Simulation summary

Compound	Symmetry	Theory	Result
Mg2Cd3S5	R3m	GGA-PBE	volume of the conventional unit cell (hexagonal axes) 746.7 Å³; number of formula units Z 3
SnTiSrBaO6	F-43m	GGA-PBEsol	volume of the conventional unit cell (Z = 4) 518.3 Å³
AlB2-type HfB2	P6/mmm	WC	cell volume 29.42 Å³; number of atoms in the cell 3
trirutile ZnSb2O6	-	B3LYP	volume of the unit cell (Z = 2) 209.0 Å³
Hf2PdSi2	Immm	r2SCAN+D3(BJ)	unit cell volume (10 atoms) 162.4 Å³
Al2CsSbTe2	P4_2/mmc	HSE06+D3	volume of the unit cell (Z = 2) 389.6 Å³
ZnMg3O4	P4/mmm	GGA-PBE	volume of the unit cell (8 atoms) 77.98 Å³
Sr2LaAg6	P6/mmm	GGA-PBEsol	unit-cell volume (Z = 1) 223.3 Å³
hexagonal CePO4	-	r2SCAN+U	unit cell volume 286.7 Å³; number of atoms in the cell 18
AgK2Cl3	I4/mmm	PET-OMat-S (machine-learned potential)	volume of the unit cell (Z = 2) 346.0 Å³
SnF4	I-43m	DFT-LDA	volume of the unit cell 121.6 Å³; number of formula units Z 2; volume per atom 12.16 Å³
AlInCu2O4	P-3m1	r²SCAN	volume of the conventional unit cell (8 atoms) 94.31 Å³; volume per atom 11.79 Å³
cubic HfO2	-	WC	unit cell volume (Z = 4) 128.7 Å³
Ni(CN)2	Cmcm	r2SCAN+rVV10	volume of the unit cell (Z = 8) 574.4 Å³
Sn4CuAuNi2	P-3m1	GGA-PBEsol	volume of the conventional unit cell 146.6 Å³; number of formula units Z 1; volume per atom 18.32 Å³
BN	F-43m	PET-OMat-S+D3(BJ) (machine-learned potential)	unit cell volume (Z = 4) 46.80 Å³; volume per atom 5.850 Å³
BaGeO3	P2_12_12_1	r²SCAN	volume of the conventional unit cell 341.6 Å³; number of formula units Z 4
AlB7N8	Pmm2	r2SCAN+D3(BJ)	conventional cell volume 153.0 Å³; number of formula units Z 1
Ge3Si2C	Imm2	PBE+D3	unit cell volume 217.8 Å³; number of formula units Z 2; volume per atom 18.15 Å³
SnGaDy	Cmcm	r²SCAN	cell volume 284.6 Å³; number of formula units Z 4
CdAu2GeS3Se	Cm	PET-OMat-S (machine-learned potential)	volume of the conventional unit cell 399.1 Å³; number of atoms in the cell 16
Ru2SrGe2	Fddd	DFT-LDA	unit cell volume (Z = 8) 787.8 Å³
HfTiCN	P4/mmm	PET-MAD-S 1.6 (machine-learned potential)	unit cell volume (4 atoms) 44.02 Å³
PdIrO4	P2/m	r²SCAN	volume of the unit cell (6 atoms) 64.02 Å³; volume per atom 10.67 Å³
Mo5W4	I4/mmm	GGA-PBEsol	unit cell volume 278.7 Å³; number of atoms in the cell 18
Y4Hf2As5P	Cm	r²SCAN	conventional cell volume (24 atoms) 536.8 Å³
ZnBeO2	I-42d	SevenNet-l3i5 (machine-learned potential)	unit cell volume (16 atoms) 148.7 Å³; volume per atom 9.292 Å³
CaAu5	P6/mmm	PET-OMat-S (machine-learned potential)	volume of the conventional unit cell (Z = 1) 127.3 Å³; volume per atom 21.22 Å³
rutile GeO2	P42/mnm	r²SCAN	unit cell volume 56.09 Å³; number of formula units Z 2
AuLa3	Pnma	r²SCAN	unit cell volume 540.6 Å³; number of formula units Z 4; volume per atom 33.79 Å³
LaKTe2	R-3m	r2SCAN+rVV10	cell volume (hexagonal axes) 460.4 Å³; number of atoms in the cell 12; volume per atom 38.37 Å³
Sn2Sc	Cmcm	r²SCAN	unit cell volume (12 atoms) 283.2 Å³